Simulation summary

| compound | symmetry | method | remark | result |
|---|---|---|---|---|
| film of MoSi2 (001) [I4/mmm] on Ca3SiO (100) [Pnma], fit 2 | - | r2SCAN+rVV10 with HSE06 band edges | this method failed a lab check: a barrier's change between two metals on one substrate | n-type SBH 0.472 eV; p-type SBH 0.0819 eV |
| MgIn14Sn | #38 | r2SCAN | - | volume 25.9 Å³/atom |
| Mg3RhCu2 | #123 | PBEsol | - | density of states within about 0.2 eV of the Fermi energy 0.332 states/eV per atom; Voigt–Reuss–Hill shear modulus 46.37 GPa; Young's modulus (Voigt–Reuss–Hill average) 118.4 GPa; elastic stiffness coefficient c11 133.5 GPa; elastic stiffness coefficient c12 65.68 GPa; elastic stiffness coefficient c13 73.63 GPa |
| YScZr2N4 | R-3m | linear response in PBEsol | - | electron-phonon mass enhancement parameter λ 0.43 |